At the DFT (r2SCAN) level, Ni5HfP4 (space group #71) shows an E_above_hull of 75 meV/atom, a cohesive energy per atom of 4.97 eV atom⁻¹, a total density of states (TDOS) at EF of 0.49 per eV per atom, an unenhanced Sommerfeld coefficient γ of 11.6 mJ/(mol K²), a volumetric mass density of 7.38 g/cm³ and a heat of formation with spin-orbit effects included of -0.656 eV atom⁻¹.
According to DFT (r2SCAN), Al3Y2 (space group #64) has an E_above_hull of 59 meV/atom, a cohesive energy per atom of 4.28 eV atom⁻¹, a total density of states (TDOS) at EF of 0.70 per eV per atom, an unenhanced Sommerfeld coefficient γ of 8.25 mJ/(mol K²) and a volumetric mass density of 3.78 g/cm³.
According to r²SCAN, quasi-harmonic to first order, at constant pressure, with the electrons' part, if any, RhBO3 (space group P63/m) has a heat capacity at constant pressure at 300 K (r2SCAN) of 76.5 J/(mol K).
At the DFT (r2SCAN) level, ZnRhSr (space group #62) shows an E_above_hull of 61 meV/atom, a cohesive energy per atom of 3.26 eV atom⁻¹, a total density of states (TDOS) at EF of 0.43 per eV per atom, an unenhanced Sommerfeld coefficient γ of 3.03 mJ/(mol K²) and a volumetric mass density of 6.73 g/cm³.